DFT results

BN (P-6m2), -4.5% biaxial strain in the (0001) plane by rev-vdW-DF2 → elastic stiffness c11 1174 GPa, elastic stiffness c12 410.4 GPa, elastic stiffness c13 28.63 GPa, elastic stiffness c33 38.78 GPa, elastic stiffness c44 -24.71 GPa
AgSn (P-3m1), on the lattice of AgAl by DFT (r2SCAN) (remark: doubtful) → density of electronic states g(E) within roughly 0.2 eV on either side of the Fermi level 0.358 states/eV per atom, mean Fermi velocity ⟨vF⟩ 10.52 10⁵ m/s
Mn4GeS8 (F222) by DFT (r2SCAN) → maximum local moment m_max 3.44 μB, magnetization 0.00 T, E(lowest non-FM order) − E(FM) -54 meV per magnetic atom
NaPb2BiTe4 (P1) by r²SCAN+rVV10 → magnetic moment per atom 0.0 Bohr magnetons per atom
In6P4SbAs (Pm, monoclinic) by GFN1-xTB (tight binding) → average volume per atom 28 Å^3/atom
PtBe2 (Fddd, orthorhombic), compare: mixture by PBEsol against the same mixture → ΔE vs. competing-phase mixture (PBEsol) -28 meV/atom
Lu2MoO6 (C2/c, monoclinic) by DFT (r2SCAN) → average volume per atom 12 Å^3/atom
LaTcSi3 (I4mm, tetragonal) by DFT (r2SCAN) → ρ_calc 5.71 g/cm^3, ΔE vs. competing phases 125 meV/atom, cohesive energy 5.39 eV per atom, density of states at the Fermi level 0.39 per eV per atom
ZnIn2Se4 (I-4) by DFT (PBEsol) → bulk modulus K 34 GPa
ScZr2ICl6 (P312, trigonal) by hybrid DFT (HSE06) → theoretical minimum vertical gap between the valence and conduction bands 0.37 eV
MnTiI5 (P-1, triclinic) by r²SCAN+U+rVV10 → average volume per atom 35 Å^3/atom
Co2NbSn (I4/mmm, tetragonal) by DFT (r2SCAN) → maximum local moment m_max 1.13 μB, magnetization 0.40 T [experiment: Co2NbSn (phase not stated): saturation moment per atom = 0.13 μB (at 4.2 or 5 K)]
RbCrO2 (R-3m, rhombohedral) by r²SCAN+U+rVV10 → average volume per atom 13 Å^3/atom
Mg2Si (Fm-3m, cubic), -2.4% (001) biaxial strain, out-of-plane dimension fixed by hybrid DFT (HSE06) → theoretical bandgap energy 0.4 eV [experiment: unstrained Mg2Si (antifluorite, Fm-3m): band gap = 0.77 eV (0 K, indirect)]
LaGe3 (R-3m, rhombohedral) by DFT (r2SCAN) → highest zone-centre vibrational wavenumber excluding the longitudinal-optical (LO) shift 218 1/cm, min. optical phonon freq. -32 1/cm
NdRhSi3 (I4mm, tetragonal) by DFT (r2SCAN) → ρ_calc 6.28 g/cm^3, ΔE vs. competing phases -25 meV/atom, density of states at the Fermi level 0.32 per eV per atom